SevenNet-l3i5 (machine-learned potential) run on VCuI2F [No. 12] finished: unit-cell volume = 239.3 Å³, number of atoms in the cell = 10, volume per atom = 23.93 Å³
vdW-DF2 run on SnCdZnO3 [No. 164] finished: unit-cell volume = 172.8 Å³, number of formula units Z = 2
PBE run on TlCaCl3 [No. 221] finished: unit-cell volume (5 atoms) = 157.1 Å³
LDA run on Ni3Ti-type TiPd3 finished: unit-cell volume = 225.3 Å³, number of formula units Z = 4, volume per atom = 14.08 Å³
PBEsol run on Ba2Li3Se2Te2 [I4/mmm] finished: unit-cell volume = 489.0 Å³, number of formula units Z = 2, volume per atom = 27.17 Å³
r2SCAN run on AcB3O6 [C2/c] finished: unit-cell volume (Z = 4) = 447.2 Å³
PBEsol run on YAg4In [No. 216] finished: unit-cell volume = 465.4 Å³, number of formula units Z = 4
BLYP run on Hg4SSe2Te [P4/mmm] finished: unit-cell volume = 217.1 Å³, number of atoms in the cell = 8
PET-OMat-S (machine-learned potential) run on CrZrF6 [No. 225] finished: unit-cell volume = 572.0 Å³, number of atoms in the cell = 32
r2SCAN run on Lu3Co [Pnma] finished: unit-cell volume (16 atoms) = 370.4 Å³, volume per atom = 23.15 Å³
SevenNet-0 (machine-learned potential) run on HfTi2GeO8 [No. 65] finished: unit-cell volume (24 atoms) = 264.2 Å³
r2SCAN run on Sc3PtCu2 [No. 10] finished: unit-cell volume (Z = 1) = 103.2 Å³